First-principles data

According to r2SCAN + spin-orbit coupling, AlNiCoV (F4̄3m) has an orbital contribution to the V magnetic moment with spins oriented along the a axis of 0.002 μ_B, an orbital contribution to the Co magnetic moment with spins oriented along the a axis of 0.031 μ_B and an orbital contribution to the Ni magnetic moment with spins oriented along the a axis of 0.025 μ_B.
According to r2SCAN + spin-orbit coupling, Co₆La₁₂Si (Im3̄) has a Co orbital moment for magnetization along the b axis of 0.040 μ_B, an orbital contribution to the La magnetic moment with spins oriented along the a axis of -0.002 μ_B and an orbital contribution to the Co magnetic moment with spins oriented along the a axis of 0.043 μ_B.